DFT results

HSE06 gives the La-Ti-Pd-Rh compound La2Ti4Pd3Rh (Amm2) a formation energy of -0.58 eV/atom.
HSE06 gives LiScHfO4 (Imma) a theoretical band gap of 5.48 eV.
r2SCAN predicts that MnCo3Al2 (P4/mmm) (remark: metallic, and in good metals electrons carry most of the heat) has a bulk over shear modulus of 1.48, a longitudinal sound speed of 7.13 km/s, a transverse sound speed of 4.25 km/s, a mean sound speed of 4.70 km/s, a Debye temperature of 620 K and a minimum lattice thermal conductivity of 1.7 W/(m K).
r2SCAN+rVV10 with HSE06 band edges predicts that a trigonal SiO2(01-11)/MnF2(100) junction has a valence offset (film less substrate) of -2.27 eV and a conduction offset (film less substrate) of 0.781 eV.
PBEsol predicts that Y2In2Se (yttrium indium selenide) (C2/m) has a density of states within about 0.4 eV of the Fermi level of 0.289 states/eV per atom and a highest zone-centre vibration of the computed cell of 208.4 cm⁻¹.
r2SCAN predicts that Ti3NbN4 (titanium niobium nitride) (Pm-3m) has a mean linear thermal expansion at 300 K of 7.7 ppm/K, a mean linear thermal expansion from 300 to 1000 K of 9.2 ppm/K, a fully quasi harmonic thermal expansion at 300 K of 8.0 ppm/K, an electrons part of thermal expansion of 0.1 ppm/K, a mean Gruneisen parameter at 300 K of 2.10 and a thermal pressure at 300 K of 6.8 MPa/K.
r2SCAN predicts that the Mn-Ni-Ga compound MnNi14Ga (Amm2) has a quadrupole coupling size (Ga) of 5.33 MHz and a highest NQR line (Ga) of 2.76 MHz.
r2SCAN + SOC predicts that Cs2B4O5(OH)4·H2O (P-1) has a valence spin splitting of 0.00 meV, a valence spin splitting coefficient α of 0.00 eV Å, a conduction spin splitting of 0.00 meV and a conduction spin splitting coefficient α of 0.00 eV Å.
r2SCAN predicts that the Ir-Pt compound IrPt3 (P4/nmm) has an elastic constant (C11) of 462 GPa, an elastic constant (C12) of 197 GPa, an elastic constant (C13) of 237 GPa, an elastic constant (C33) of 387 GPa, an elastic constant (C44) of 76.2 GPa and an elastic constant (C66) of 77.3 GPa.
r2SCAN predicts that the Cu-Ag-Zn compound CuAgZn2 (P4/mmm) has an electrons per atom (filled shells, Cu 3d) of 9.8, a band centre from the Fermi level (filled shells, Cu 3d) of -3.16 eV, an electrons per atom (filled shells, Ag 4d) of 9.8, a band centre from the Fermi level (filled shells, Ag 4d) of -5.70 eV, an electrons per atom (filled shells, Zn 3d) of 10 and a band centre from the Fermi level (filled shells, Zn 3d) of -7.83 eV.
r2SCAN+U predicts that FeZr3F15 (iron zirconium fluoride) (R-3c) has an other spins edge below the valence band top of 0.20 eV and an other spins edge above the conduction band bottom of 1.85 eV.
r2SCAN predicts that the Ni-Cu-Au compound NiCu4Au5 (P4/mmm) has a permittivity at 633 nm (ε1) of -11 and a permittivity at 633 nm (ε2) of 11.